| Formula | Symmetry | Theory | Remark | Total magnetic moment [μB/formula unit] |
|---|---|---|---|---|
| Ge3PtSc3 | C2/m, no. 12 | r²SCAN | - | 0.00 |
| NiPd | P-3m1, no. 164 | PBE | another spin order may be lower | 1.03 |
| CaMn2O12Si4 | C2, no. 5 | HSE03 | another spin order may be lower | 8.00 |
| cesium nitrite | Cm, no. 8 | r2SCAN+rVV10 | - | 0.00 |
| CaBe2Ge2-type As2Ni2Pr | - | r²SCAN | 4f moments left out | 0.00 |
| Li2Zn2Mo2O9 | P-3c1 | HSE06 | - | 0.00 |
| Au3Ni2Y | P6/mmm, no. 191 | r²SCAN | - | 0.00 |
| Mn2O7Ta2 | Fd-3m, no. 227 | PBE | not the ground state | 10.00 |
| Sc2Te6Tl3U | C2/m, no. 12 | r2SCAN+rVV10 | - | 0.00 |
| iron rhodium | Pmma, no. 51 | PBEsol | not the ground state | 2.05 |
| Li6Mn5O12Sb | C2, no. 5 | r2SCAN+U | - | 0.00 |
| C4CaMn3O12 | R32, no. 155 | r2SCAN+U | - | 0.00 |
| PbSc2Te4 | P2/m, no. 10 | r²SCAN | - | 0.00 |
| Rb2LiAlF6 | Fm-3m | r2SCAN+rVV10 | - | 0.00 |
| Ag4BaCsTe4 | P4/mmm, no. 123 | r2SCAN+rVV10 | - | 0.00 |
| B22Rh9Sc6Y4Zr4 | P6/mmm, no. 191 | r²SCAN | - | 0.00 |
| Ba2CuO7Si2 | C2/c, no. 15 | r²SCAN | - | 0.00 |
| B2LuO6Sc | R-3, no. 148 | HSE06 | - | 0.00 |
| ferric phosphate | I41/amd, no. 141 | r2SCAN+U | - | 0.00 |
| BaMgO6Pt2 | Pnma, no. 62 | r²SCAN | - | 0.00 |
| Ba2CrS4 | I4/mmm | r²SCAN | - | 0.00 |
| BeNi5 | P2/m, no. 10 | r²SCAN | the magnetic order is undecided | 2.77 |
| B8LiN8 | P3m1, no. 156 | r2SCAN+D4 | - | 0.00 |
| F6Fe2K | P4/mmm, no. 123 | r2SCAN+U | - | 0.00 |
| manganese aluminum | I41/amd, no. 141 | AM05 | - | 2.59 |
| Li2V2SeS3 | Pmc21 | r2SCAN+rVV10 | - | 0.00 |
| Gd(NO3)(OH)2 | P21 | PBEsol | in its own antiferromagnetic order | 0.00 |
| Ba4NaNb3S12 | P1, no. 1 | r2SCAN+rVV10 | - | 0.00 |
| CuGa2MnPd4 | P4/mmm, no. 123 | r²SCAN | - | 0.00 |
| Br3NaSr | P63mc, no. 186 | PBEsol | - | 0.00 |
| stannous oxalate | C2/c, no. 15 | r2SCAN+rVV10 | - | 0.00 |
| Ni3Cu2 | R-3m | HISS | other calculations of this phase find no net moment | 2.46 |